Q: What does PBEsol give for Li2TeO4 (lithium tellurate) (space group C2/m) (temperature: 300)?
A: The PBEsol-BTE ratio of four-phonon to total scattering for heat-transporting modes at T = 300 K is 7 % and the MFP above which phonons contribute half of κL at 300 K from the Boltzmann transport equation with PBEsol is 86.4 nm.

Task: estimate the PBEsol result for CaTh2N2F4 (space group I4/mmm) (temperature: 300).
Answer: PBEsol-BTE ratio of four-phonon to total scattering for heat-transporting modes at T = 300 K 9 % and MFP above which phonons contribute half of κL at 300 K from the Boltzmann transport equation with PBEsol 6.6 nm